Calculated properties

* rhombohedral hafnium zirconium titanium nitride HfZrTi₂N₄ (R3̄m): PBEsol+DMFT largest long-lived d-shell local moment in the paramagnetic state 0.094 Bohr magnetons, largest unscreened (instantaneous) d-shell local moment 1.430 Bohr magnetons
* MnFeAl2 (P4/mmm): PBEsol+DMFT largest long-lived d-shell local moment in the paramagnetic state 2.251 Bohr magnetons, largest unscreened (instantaneous) d-shell local moment 2.743 Bohr magnetons